At the PET-OMAD-S (machine-learned potential) level, intermetallic VSn (R-3m) shows a unit cell volume (hexagonal axes, Z = 3) of 104.8 Å³. According to DFT (PBEsol), GaAl7Sb2As6 (Pm) has a unit cell volume (16 atoms) of 390.1 Å³. According to DFT (r2SCAN), ZnTa2O5 (Cmmm) has a unit cell volume (160 atoms) of 2232 Å³ and a volume per atom of 13.95 Å³. At the DFT (PBEsol) level, ZnGa2Te4 (zinc gallium telluride) (I-42m) shows a unit cell volume of 412.7 Å³ and a number of formula units Z of 2. According to r2SCAN+D3(BJ), HfTiSn2S5Se3 (Pm) has a unit cell volume of 279.9 Å³ and a number of formula units Z of 1. At the HSE06+D3(BJ) level, SbPTe (P4/nmm) shows a unit cell volume of 138.1 Å³ and a number of atoms in the cell of 6. At the DFT (r2SCAN) level, Ba2SrB2O6 (R-3m) shows a unit cell volume (hexagonal axes, 33 atoms) of 495.6 Å³. According to DFT (PBEsol), beryllium zinc sulfide (Be2Zn5S7) (R3m) has a unit cell volume (hexagonal axes) of 747.0 Å³ and a number of formula units Z of 3. According to EAM (force field), intermetallic PtAu3 (C2/m) has a unit cell volume (8 atoms) of 139.5 Å³. According to hybrid DFT (HSE06), rhodium zinc antimonide (Rh3Zn2Sb) (P-3m1) has a unit cell volume of 86.67 Å³ and a number of atoms in the cell of 6. At the DFT (PBEsol) level, GeSi3O8 (C2/m) shows a unit cell volume of 199.7 Å³ and a number of formula units Z of 2. According to DFT (r2SCAN), EuAl2AmO6 (Imm2) has a unit cell volume (20 atoms) of 209.0 Å³.